Simulation summary

compound; space group; system; theory; remark; result
CuScSe2; C2/m; -; r2SCAN+rVV10; -; volume 20 Å³/atom
BiPTe2I2; Pm; -; r²SCAN; doubtful; mean electron effective mass 0.35 m_e
BSe; P63/mmc; -; r2SCAN+rVV10; -; "density of states within about 0.2 eV of the Fermi level 0.174 states/eV per atom; mean Fermi velocity 11.00 10⁵ m/s; shear modulus (Hill average) 89.26 GPa; Young's modulus (Hill average) 210.1 GPa; energy relative to the R3m structure 1259 meV/atom; Poisson's ratio (Hill average) 0.177"
Sr2PtH4; I4/mmm; -; SevenNet-l3i5 (machine-learned potential); -; "elastic constant C44 14.54 GPa; Poisson's ratio (Hill average) 0.263; longitudinal speed of sound in a polycrystal 3.202 km/s; transverse speed of sound in a polycrystal 1.817 km/s; elastic Debye temperature 243.9 K"
LuScIn; P63/mmc; -; r²SCAN; -; states at the Fermi level 0.91 per eV per atom
YCu4Au3O12; Im-3; -; r²SCAN; -; formation energy -0.9 eV/atom
Zr2Pd2Zn; P4/mbm; -; r²SCAN; -; "colour CIELAB (L*) 78; colour CIELAB (a*) -4; colour CIELAB (b*) -2; colour CIELAB (C*) 4"
Rh5Ir4Zn; P4/mmm; -; r²SCAN; -; "interband ε2 (3 eV) 16; interband ε2 (5 eV) 4.6"
Na3BaSr2Bi3; Amm2; -; r2SCAN+rVV10 shifted to the HSE06 gap; -; "calculated onset above band gap 0.18 eV; onset of direct absorption at 10 per μm 1.82 eV; direct absorption at 589 nm 21 per μm; efficiency of an ideal solar cell 0.5 μm thick by direct absorption 25.6 %"
hafnium(10-11)/Cu2ZnSiTe4(103) stack; -; -; r2SCAN+rVV10 with HSE06 band edges; this method failed a lab check: a barrier's change between two metals on one substrate; "electron barrier 0.437 eV; hole barrier 0.442 eV"
CaCr6S8; R-3; -; r²SCAN; -; "field gradient Vzz (Ca) -3.90 ×10²¹ V/m²; field gradient's asymmetry (Ca) 0.23; quadrupole coupling size (Ca) 3.85 MHz; highest NQR line (Ca) 0.821 MHz; field gradient Vzz (Cr) -2.03 ×10²¹ V/m²; field gradient's asymmetry (Cr) 0.83"
MoP; Pnma; -; r²SCAN; -; "interband ε2 (3 eV) 15; interband ε2 (5 eV) 13"
AgAuCu3In; P-3m1; 0% unlike-species pairs, P-3m1 ordering; AM05; doubtful: it includes the strain energy of another functional's geometry; formation energy 0.0 eV/atom
InGaB2N4; Amm2; -; r2SCAN+D3(BJ)-ATM; -; "lowest optical phonon at the zone centre (negative if imaginary) 122.2 cm⁻¹; mean electronic relative permittivity 5.892; long-wavelength refractive index (mean over directions) 2.427"
SrSc2In9; P4/mmm; -; r²SCAN; -; "interband ε2 (3 eV) 12; interband ε2 (5 eV) 5.4"
LaCuSn3; I4mm; -; GGA-PBEsol; -; calculated band gap 0.0 eV